hexagonal WNbS4 [P-6m2]
functional: r2SCAN+D3(BJ)
theoretical density: 6.021 g/cm^3
mean NN distance: 2.436 Å
cell length a: 3.247 Å
c lattice constant: 12.24 Å
average distance from the Nb site to its 6 nearest neighbors: 2.451 Å

rhombohedral Sc2SiGeSe6 [R3]
functional: r2SCAN+D3(BJ)
theoretical density: 4.508 g/cm^3
mean NN distance: 2.395 Å
cell length a: 6.525 Å
c lattice constant: 19.91 Å
average distance d_avg from Si to the 4 nearest atoms: 2.280 Å
average distance d_avg from Ge to the 4 nearest atoms: 2.351 Å

orthorhombic InAlSnO5 [Pnnm]
functional: r2SCAN+rVV10
theoretical density: 4.97 g/cm^3
decomposition energy (negative if stable): 126 meV atom⁻¹
E_coh: 5.27 eV/atom

monoclinic Y2C3Sb [C2/m]
functional: r2SCAN+rVV10
theoretical density: 5.15 g/cm^3
decomposition energy (negative if stable): 97 meV atom⁻¹
E_coh: 6.35 eV/atom
density of states at the Fermi level: 0.24 per eV per atom

rhombohedral Rh2H3 [R-3c]
functional: r2SCAN
theoretical density: 9.37 g/cm^3
decomposition energy (negative if stable): 90 meV atom⁻¹
E_coh: 3.51 eV/atom
density of states at the Fermi level: 0.45 per eV per atom

amorphous 36.1Al2O3-31.9Y2O3-31.9HfO2 (mol%)
functional: r2SCAN+rVV10
remark: a learned potential made the glass
density (d): 5.320 g/cm^3
elastic modulus: 125.582 GPa
avg. CN of cations: 5.547
bond length (mean): 2.084 Å
formation energy per atom: -3.582 eV/atom

orthorhombic Sc3GaN4 [Pmn2_1]
functional: r2SCAN
theoretical density: 4.73 g/cm^3
decomposition energy (negative if stable): 30 meV atom⁻¹
E_coh: 6.03 eV/atom

Sc2CuS [Cmcm]
functional: r2SCAN
theoretical density: 4.34 g/cm^3
decomposition energy (negative if stable): -1 meV atom⁻¹
E_coh: 4.92 eV/atom
density of states at the Fermi level: 0.49 per eV per atom

monoclinic Li2Sn2Se3 [C2/m]
functional: r2SCAN+rVV10
theoretical density: 4.86 g/cm^3
decomposition energy (negative if stable): 54 meV atom⁻¹
E_coh: 3.44 eV/atom

amorphous Co56Zr17B15Fe12
functional: r2SCAN
remark: a learned potential made the glass
mass per unit volume: 7.84 g/cm^3

hexagonal BaHg2Te3 [P-62m]
functional: r2SCAN+rVV10
theoretical density: 5.66 g/cm^3
decomposition energy (negative if stable): 131 meV atom⁻¹
E_coh: 2.53 eV/atom

ScNiAs [F-43m]
functional: r2SCAN
theoretical density: 6.10 g/cm^3
decomposition energy (negative if stable): 7 meV atom⁻¹
E_coh: 4.93 eV/atom

Zn2Ga2O5 [Pmc21]
functional: r2SCAN
theoretical density: 5.98 g/cm^3
decomposition energy (negative if stable): 50 meV atom⁻¹
E_coh: 4.41 eV/atom

Cu2MgGeSe4 [I-4]
functional: r2SCAN
theoretical density: 4.95 g/cm^3
decomposition energy (negative if stable): 25 meV atom⁻¹
E_coh: 3.51 eV/atom

tetragonal LaAu2ZnPb [P4/nmm]
functional: r2SCAN
theoretical density: 11.26 g/cm^3
mean NN distance: 2.801 Å
cell length a: 4.913 Å
c lattice constant: 9.837 Å
average distance from the Pb site to its 5 nearest neighbors: 2.881 Å

CaLu2Rh2GeSi2 [Cmcm]
functional: r2SCAN
theoretical density: 7.83 g/cm^3
decomposition energy (negative if stable): 107 meV atom⁻¹
E_coh: 5.29 eV/atom
density of states at the Fermi level: 0.48 per eV per atom

amorphous 35.5Ta2O5-38.7SiO2-15.3Al2O3-10.5Sc2O3 (mol%)
functional: a learned potential
mass per unit volume: 4.963 g/cm^3
number density of atoms: 70.186 atoms/nm³
cation coordination number (average): 4.948

orthorhombic BaNi2P3 [Cmcm]
functional: r2SCAN
theoretical density: 4.96 g/cm^3
decomposition energy (negative if stable): -14 meV atom⁻¹
E_coh: 4.41 eV/atom
density of states at the Fermi level: 0.30 per eV per atom

L21 LaAg2In
functional: PBEsol
theoretical density: 8.68 g/cm^3
decomposition energy (negative if stable): 6 meV atom⁻¹
density of states at the Fermi level: 0.37 per eV per atom

amorphous 41.8In2O3-34SnO2-24.1GeO2 (mol%)
functional: r2SCAN+rVV10
remark: a learned potential made the glass
density (d): 6.457 g/cm^3
elastic modulus: 112.270 GPa
avg. CN of cations: 5.594
bond length (mean): 2.090 Å
formation energy per atom: -1.775 eV/atom

orthorhombic NiZnAl [Imma]
functional: r2SCAN
theoretical density: 5.681 g/cm^3
mean NN distance: 2.437 Å
cell length a: 5.175 Å
cell length b: 5.884 Å
c lattice constant: 5.801 Å
average distance from the Al site to its 10 nearest neighbors: 2.661 Å

amorphous Fe62Si20Zr10B8
functional: r2SCAN
remark: a learned potential made the glass
mass per unit volume: 6.71 g/cm^3

NiBi2 [C2/m]
functional: r2SCAN+rVV10
theoretical density: 11.24 g/cm^3
decomposition energy (negative if stable): 1 meV atom⁻¹
E_coh: 3.33 eV/atom
density of states at the Fermi level: 0.45 per eV per atom

orthorhombic W2CoPt5 [Amm2]
functional: r2SCAN
theoretical density: 19.73 g/cm^3
mean NN distance: 2.657 Å
cell length a: 4.541 Å
cell length b: 5.447 Å
c lattice constant: 9.540 Å
average distance d_avg from Co to the 12 nearest atoms: 2.745 Å

monoclinic NaMg7Hg23BS32 [Cm]
functional: HSEsol
theoretical density: 6.34 g/cm^3
decomposition energy (negative if stable): 47 meV atom⁻¹

Ge3P4 [P-43m]
functional: r2SCAN+rVV10
theoretical density: 4.03 g/cm^3
decomposition energy (negative if stable): 35 meV atom⁻¹
E_coh: 3.75 eV/atom

monoclinic Al2Te2Se [Cc]
functional: r2SCAN+rVV10
theoretical density: 4.31 g/cm^3
decomposition energy (negative if stable): 20 meV atom⁻¹
E_coh: 3.70 eV/atom

cubic PtCuGaMg [F-43m]
functional: r2SCAN
theoretical density: 10.12 g/cm^3
mean NN distance: 2.659 Å
cell length a: 6.141 Å
average distance from the Mg site to its 8 nearest neighbors: 2.659 Å

tetragonal PZT 50/50 (Pb2ZrTiO6) [P4mm]
functional: r2SCAN
theoretical density: 7.88 g/cm^3

alpha-copper indium diselenide
functional: r2SCAN+rVV10
theoretical density: 5.77 g/cm^3
decomposition energy (negative if stable): -33 meV atom⁻¹
E_coh: 3.58 eV/atom
density of states at the Fermi level: 0.00 per eV per atom
measured: density = 5.77 g/cm³ (chalcopyrite), cohesive energy = 3.239 eV per atom (mass spectrometry)

rhombohedral AuScS2 [R3m]
functional: r2SCAN
theoretical density: 6.18 g/cm^3

rhombohedral ScZr2TlC2S2 [R-3m]
functional: r2SCAN
theoretical density: 6.22 g/cm^3
decomposition energy (negative if stable): 239 meV atom⁻¹
E_coh: 5.92 eV/atom
density of states at the Fermi level: 0.12 per eV per atom